Within r2SCAN+rVV10, KTlCl₄ (potassium thallium chloride) [I4₁/a, #88] is found to have an energy separation ΔE to the next valence band of 0.00 eV.
SrCCl [C2/m, #12] was studied in r2SCAN, where its energy separation ΔE to the next valence band equals 0.65 eV.
Within r2SCAN, Rb₂Ga₂O(BO₃)₂ [P2₁/c, #14] is found to have an energy separation ΔE to the next valence band of 0.00 eV.
Within r2SCAN, K₂AgClF₆ [P-1, #2] is found to have an energy separation ΔE to the next valence band of 0.06 eV.
Within r2SCAN, RbNa₂AsO₄ [I-42m, #121] is found to have an energy separation ΔE to the next valence band of 0.00 eV.
SrLa₂SnO₆ (strontium lanthanum tin oxide) [R-3, #148] was studied in r2SCAN, where its energy separation ΔE to the next valence band equals 0.32 eV.
Within r2SCAN+rVV10, C12H17NOZn [P-1] is found to have an energy separation ΔE to the next valence band of 0.24 eV.
C₈H₁₈N₂O₄ [P-1, #2] was studied in r2SCAN+rVV10, where its energy separation ΔE to the next valence band equals 0.05 eV.
FeGe4P4 [P1] was studied in r2SCAN, where its energy separation ΔE to the next valence band equals 0.09 eV.
Within r2SCAN+rVV10, Tl₂HoYSe₄ (thallium holmium yttrium selenide) [P2/m, #10] is found to have an energy separation ΔE to the next valence band of 1.00 eV.
MgGe(SO₄)₃ [R3c, #161] was studied in r2SCAN, where its energy separation ΔE to the next valence band equals 0.00 eV.
Within r2SCAN, Ca₃Cu₂Zn₂As₄ (calcium copper zinc arsenide) [P-3m1, #164] is found to have an energy separation ΔE to the next valence band of 0.00 eV.
cotunnite-type thorium(IV) sulfide was studied in r2SCAN, where its energy separation ΔE to the next valence band equals 0.05 eV.
C₁₄H₁₁N₃O₄ [P2₁, #4] was studied in r2SCAN+rVV10, where its energy separation ΔE to the next valence band equals 0.00 eV.
Within r2SCAN+rVV10, Cd2SeS [I-42d] is found to have an energy separation ΔE to the next valence band of 0.00 eV.
NaYVO4F [C2/m] was studied in r2SCAN, where its energy separation ΔE to the next valence band equals 0.00 eV.
Within r2SCAN, NaZn2(HPO4)(PO4) [P-1] is found to have an energy separation ΔE to the next valence band of 0.02 eV.
Within r2SCAN+rVV10, LuHI₂ [P6₃/mmc, #194] is found to have an energy separation ΔE to the next valence band of 0.29 eV.
Cs2Se3 [Cmc21] was studied in r2SCAN+rVV10, where its energy separation ΔE to the next valence band equals 0.03 eV.
ordered Rb₀.₇₅K₀.₂₅Cl [Pm-3m, #221] was studied in r2SCAN+rVV10, where its energy separation ΔE to the next valence band equals 0.00 eV.
TlHPO3 [P21/c] was studied in r2SCAN, where its energy separation ΔE to the next valence band equals 0.00 eV.
arsenic(III) acetate [R3c, #161] was studied in r2SCAN+rVV10, where its energy separation ΔE to the next valence band equals 0.00 eV.
Within r2SCAN, SrPdGeO₅ [C2/c, #15] is found to have an energy separation ΔE to the next valence band of 1.11 eV.
Within r2SCAN, Rb₂PbO₃ (rubidium lead oxide) [Cmc2₁, #36] is found to have an energy separation ΔE to the next valence band of 0.00 eV.
Sc(NH₃)Cl₃ [P-1, #2] was studied in r2SCAN+rVV10, where its energy separation ΔE to the next valence band equals 0.02 eV.
Li2BeH4 [I-42m] was studied in r2SCAN, where its energy separation ΔE to the next valence band equals 0.91 eV.
Within r2SCAN+rVV10, AgPb(BF₄)F₂ [P1, #1] is found to have an energy separation ΔE to the next valence band of 0.58 eV.
CsAlSe₂ (cesium aluminum selenide) [C2/c, #15] was studied in r2SCAN+rVV10, where its energy separation ΔE to the next valence band equals 0.42 eV.
Within r2SCAN, Rb₂GeW₃O₁₂ [C2, #5] is found to have an energy separation ΔE to the next valence band of 0.05 eV.
elpasolite caesium sodium bismuth chloride was studied in r2SCAN+rVV10, where its energy separation ΔE to the next valence band equals 0.57 eV.
NaCuIn₂S₄ (sodium copper indium sulfide) [I-4, #82] was studied in r2SCAN, where its energy separation ΔE to the next valence band equals 0.04 eV.
Within r2SCAN+rVV10, Cs6RaCl8 [Fm-3m] is found to have an energy separation ΔE to the next valence band of 0.00 eV.